{"compound": "Ti₅Sn₂C₃", "space_group": "R3̄m, No. 166", "method": "r2SCAN", "unit cell volume (hexagonal axes) [Å³]": 417.0, "number of formula units Z": 3}
{"compound": "MnPt4Cu3", "space_group": "R-3m", "method": "r2SCAN", "unit cell volume (hexagonal axes, 24 atoms) [Å³]": 335.0}
{"compound": "CuAl₃As₂Se₂", "space_group": "P4̄m2, No. 115", "method": "r2SCAN", "unit cell volume (8 atoms) [Å³]": 177.9}
{"compound": "Ga₂GeO₅", "space_group": "C2/m, No. 12", "method": "r2SCAN", "unit-cell volume (32 atoms) [Å³]": 370.6, "volume per atom [Å³]": 11.58}
{"compound": "Ba3YWAs5", "space_group": "P-1", "method": "r2SCAN", "cell volume [Å³]": 1252, "number of formula units Z": 4}
{"compound": "BaLaPt₁₀", "space_group": "Pmmm, No. 47", "method": "r2SCAN", "unit-cell volume [Å³]": 228.4, "number of formula units Z": 1}
{"compound": "La₂PNSe₄", "space_group": "P2₁/c, No. 14", "method": "r2SCAN", "volume of the unit cell [Å³]": 839.7, "number of formula units Z": 4}
{"compound": "Sc₇Rh₂Se₂", "space_group": "Imm2, No. 44", "method": "r2SCAN", "cell volume V [Å³]": 445.5, "number of atoms in the cell": 22}